Calculated properties

r²SCAN+U run on hexagonal Na3Ce5Cl18 (sodium cerium chloride) [P-6] finished: total magnetic moment = 3.00 μB per formula unit
DFT (r2SCAN) run on Bi3SbO7 [P-1] finished: total magnetic moment = 0.00 μB per formula unit
DFT (r2SCAN) run on rhombohedral Ba3 Se1 Si4 [R3c] finished: total magnetic moment = 0.00 μB per formula unit
DFT (r2SCAN) run on trigonal InAlRuO6 (indium aluminum ruthenium oxide) [P-31c] finished: total magnetic moment = 2.00 μB per formula unit